{"compound": "Sb in place of Si at the interface of NiSi2(111) on Si(111), type B", "system": "1.95×10¹⁴ per cm²", "method": "r²SCAN", "remark": "a nearly equal site gives another shift; the reference site may not be converged; a lone dopant may differ; an idealized interface; this method failed its lab check", "E_seg (from bulk Si) [eV]": -0.64, "segregation energy E_seg from the NiSi2 interior [eV]": -1.46, "partitioning energy (bulk NiSi2 minus bulk Si) [eV]": 0.82}
{"compound": "C in place of Ge or Si at the interface of Ge on Si(001)", "system": "0.84×10¹⁴ per cm²", "method": "r²SCAN", "E_seg (from bulk Si) [eV]": -0.04, "E_seg (from bulk Ge) [eV]": -0.39, "band offset shift (Ge − Si) [eV]": 0.00}
{"compound": "N in place of Ge at the interface of GaAs on Ge(001)", "system": "1.55×10¹⁴ per cm²", "method": "HSE06", "E_seg (from bulk Ge) [eV]": -0.40}
{"compound": "Ti in place of Ni at the interface of NiSi0.5Ge0.5(10-1) on Si0.5Ge0.5(111)", "system": "1.88×10¹⁴ per cm²", "method": "r²SCAN", "remark": "a lone dopant may differ; an idealized interface; this method failed its lab check", "segregation energy E_seg from the NiSi0.5Ge0.5 interior [eV]": -1.12, "ΔΦ_Bn (doped − undoped) [eV]": 0.18}